Q: What does r2SCAN give for monoclinic KLaPdO3 [C2/m, No. 12]?
A: The vibrational free energy (50 K) is 47 meV/atom, the vibrational free energy (100 K) is 45 meV/atom, the vibrational free energy (200 K) is 31 meV/atom, the vibrational free energy (298 K) is 8 meV/atom, the vibrational free energy (600 K) is -102 meV/atom and the vibrational free energy (1000 K) is -306 meV/atom.

Q: What does r²SCAN+U give for monoclinic NaLaCoWO6 [P21, No. 4]?
A: The vibrational free energy (50 K) is 60 meV/atom, the vibrational free energy (100 K) is 58 meV/atom, the vibrational free energy (200 K) is 47 meV/atom, the vibrational free energy (298 K) is 28 meV/atom, the vibrational free energy (600 K) is -68 meV/atom and the vibrational free energy (1000 K) is -252 meV/atom.

Q: What does r2SCAN give for triclinic CuVO3F [P-1, No. 2]?
A: The vibrational free energy (50 K) is 69 meV/atom, the vibrational free energy (100 K) is 68 meV/atom, the vibrational free energy (200 K) is 59 meV/atom, the vibrational free energy (298 K) is 43 meV/atom, the vibrational free energy (600 K) is -41 meV/atom and the vibrational free energy (1000 K) is -207 meV/atom.

Task: estimate the r2SCAN result for hexagonal Ag3F4 [P63/m, No. 176].
Answer: vibrational free energy (50 K) 27 meV/atom, vibrational free energy (100 K) 20 meV/atom, vibrational free energy (200 K) -4 meV/atom, vibrational free energy (298 K) -40 meV/atom, vibrational free energy (600 K) -192 meV/atom and vibrational free energy (1000 K) -453 meV/atom

Q: What does r²SCAN+U give for Ac2NiO4 [I4/mmm]?
A: The vibrational free energy (50 K) is 47 meV/atom, the vibrational free energy (100 K) is 44 meV/atom, the vibrational free energy (200 K) is 29 meV/atom, the vibrational free energy (298 K) is 5 meV/atom, the vibrational free energy (600 K) is -108 meV/atom and the vibrational free energy (1000 K) is -316 meV/atom.

Q: What does r²SCAN+U give for orthorhombic Co2(TeO3)F2 [Pnma, No. 62]?
A: The vibrational free energy (50 K) is 57 meV/atom, the vibrational free energy (100 K) is 55 meV/atom, the vibrational free energy (200 K) is 44 meV/atom, the vibrational free energy (298 K) is 24 meV/atom, the vibrational free energy (600 K) is -73 meV/atom and the vibrational free energy (1000 K) is -259 meV/atom.

Task: estimate the r2SCAN result for tetragonal ZrTi2Ga4 [I4/mmm, No. 139].
Answer: vibrational free energy (50 K) 33 meV/atom, vibrational free energy (100 K) 30 meV/atom, vibrational free energy (200 K) 13 meV/atom, vibrational free energy (298 K) -15 meV/atom, vibrational free energy (600 K) -143 meV/atom and vibrational free energy (1000 K) -372 meV/atom

Task: estimate the r2SCAN result for Zn2Ge2As3P [C2].
Answer: vibrational free energy (50 K) 35 meV/atom, vibrational free energy (100 K) 32 meV/atom, vibrational free energy (200 K) 15 meV/atom, vibrational free energy (298 K) -13 meV/atom, vibrational free energy (600 K) -140 meV/atom and vibrational free energy (1000 K) -367 meV/atom

Task: estimate the r2SCAN result for tetragonal LiEuPS4 [I41/acd, No. 142].
Answer: vibrational free energy (50 K) 46 meV/atom, vibrational free energy (100 K) 42 meV/atom, vibrational free energy (200 K) 26 meV/atom, vibrational free energy (298 K) 1 meV/atom, vibrational free energy (600 K) -117 meV/atom and vibrational free energy (1000 K) -330 meV/atom

Task: estimate the r2SCAN result for Ca3TeO6 [R-3].
Answer: vibrational free energy (50 K) 66 meV/atom, vibrational free energy (100 K) 65 meV/atom, vibrational free energy (200 K) 57 meV/atom, vibrational free energy (298 K) 42 meV/atom, vibrational free energy (600 K) -40 meV/atom and vibrational free energy (1000 K) -205 meV/atom

Task: estimate the r2SCAN result for rhombohedral Ba7Al(BO3)6 [R-3, No. 148].
Answer: vibrational free energy (50 K) 81 meV/atom, vibrational free energy (100 K) 78 meV/atom, vibrational free energy (200 K) 66 meV/atom, vibrational free energy (298 K) 47 meV/atom, vibrational free energy (600 K) -45 meV/atom and vibrational free energy (1000 K) -220 meV/atom

Q: What does r²SCAN+U give for MgMnAsO6 [P-31c]?
A: The vibrational free energy (50 K) is 76 meV/atom, the vibrational free energy (100 K) is 75 meV/atom, the vibrational free energy (200 K) is 69 meV/atom, the vibrational free energy (298 K) is 57 meV/atom, the vibrational free energy (600 K) is -15 meV/atom and the vibrational free energy (1000 K) is -165 meV/atom.

Q: What does r²SCAN+rVV10 give for monoclinic Sr2Mg2Sb3 [C2/m, No. 12]?
A: The vibrational free energy (50 K) is 24 meV/atom, the vibrational free energy (100 K) is 18 meV/atom, the vibrational free energy (200 K) is -6 meV/atom, the vibrational free energy (298 K) is -42 meV/atom, the vibrational free energy (600 K) is -195 meV/atom and the vibrational free energy (1000 K) is -458 meV/atom.

Q: What does r2SCAN give for baghdadite (Ca3ZrSi2O9)?
A: The vibrational free energy (50 K) is 77 meV/atom, the vibrational free energy (100 K) is 76 meV/atom, the vibrational free energy (200 K) is 68 meV/atom, the vibrational free energy (298 K) is 53 meV/atom, the vibrational free energy (600 K) is -27 meV/atom and the vibrational free energy (1000 K) is -187 meV/atom.

Task: estimate the r²SCAN+rVV10 result for monoclinic CuOsCl6 [C2/m, No. 12].
Answer: vibrational free energy (50 K) 34 meV/atom, vibrational free energy (100 K) 29 meV/atom, vibrational free energy (200 K) 10 meV/atom, vibrational free energy (298 K) -20 meV/atom, vibrational free energy (600 K) -154 meV/atom and vibrational free energy (1000 K) -390 meV/atom

Task: estimate the r2SCAN result for HgFe(SCN)4 [I-4].
Answer: vibrational free energy (50 K) 84 meV/atom, vibrational free energy (100 K) 80 meV/atom, vibrational free energy (200 K) 63 meV/atom, vibrational free energy (298 K) 38 meV/atom, vibrational free energy (600 K) -73 meV/atom and vibrational free energy (1000 K) -272 meV/atom

Q: What does r2SCAN give for tetragonal BaMgAsF [P4/nmm, No. 129]?
A: The vibrational free energy (50 K) is 32 meV/atom, the vibrational free energy (100 K) is 28 meV/atom, the vibrational free energy (200 K) is 9 meV/atom, the vibrational free energy (298 K) is -20 meV/atom, the vibrational free energy (600 K) is -153 meV/atom and the vibrational free energy (1000 K) is -388 meV/atom.

Task: estimate the r²SCAN+rVV10 result for RbAgThSe3 [Cmcm].
Answer: vibrational free energy (50 K) 19 meV/atom, vibrational free energy (100 K) 12 meV/atom, vibrational free energy (200 K) -16 meV/atom, vibrational free energy (298 K) -56 meV/atom, vibrational free energy (600 K) -224 meV/atom and vibrational free energy (1000 K) -506 meV/atom

Task: estimate the r²SCAN+rVV10 result for orthorhombic MgHg2S3 [Cmc21, No. 36].
Answer: vibrational free energy (50 K) 32 meV/atom, vibrational free energy (100 K) 25 meV/atom, vibrational free energy (200 K) 1 meV/atom, vibrational free energy (298 K) -34 meV/atom, vibrational free energy (600 K) -181 meV/atom and vibrational free energy (1000 K) -436 meV/atom

Q: What does r²SCAN+U give for tetragonal GdCrO4 [I4122, No. 98]?
A: The vibrational free energy (50 K) is 68 meV/atom, the vibrational free energy (100 K) is 66 meV/atom, the vibrational free energy (200 K) is 56 meV/atom, the vibrational free energy (298 K) is 38 meV/atom, the vibrational free energy (600 K) is -53 meV/atom and the vibrational free energy (1000 K) is -228 meV/atom.

Task: estimate the r2SCAN result for orthorhombic LaAuO3 [Pbcm, No. 57].
Answer: vibrational free energy (50 K) 57 meV/atom, vibrational free energy (100 K) 54 meV/atom, vibrational free energy (200 K) 42 meV/atom, vibrational free energy (298 K) 21 meV/atom, vibrational free energy (600 K) -80 meV/atom and vibrational free energy (1000 K) -270 meV/atom

Task: estimate the r²SCAN+U result for melilite-type Ba2FeGe2O7.
Answer: vibrational free energy (50 K) 60 meV/atom, vibrational free energy (100 K) 58 meV/atom, vibrational free energy (200 K) 44 meV/atom, vibrational free energy (298 K) 23 meV/atom, vibrational free energy (600 K) -80 meV/atom and vibrational free energy (1000 K) -272 meV/atom

Q: What does r2SCAN give for orthorhombic MgHgS2 [Pmc21, No. 26]?
A: The vibrational free energy (50 K) is 35 meV/atom, the vibrational free energy (100 K) is 30 meV/atom, the vibrational free energy (200 K) is 9 meV/atom, the vibrational free energy (298 K) is -22 meV/atom, the vibrational free energy (600 K) is -159 meV/atom and the vibrational free energy (1000 K) is -399 meV/atom.

Q: What does r²SCAN+U give for orthorhombic Fe4O3F5 [Cmcm, No. 63]?
A: The vibrational free energy (50 K) is 58 meV/atom, the vibrational free energy (100 K) is 57 meV/atom, the vibrational free energy (200 K) is 47 meV/atom, the vibrational free energy (298 K) is 30 meV/atom, the vibrational free energy (600 K) is -62 meV/atom and the vibrational free energy (1000 K) is -240 meV/atom.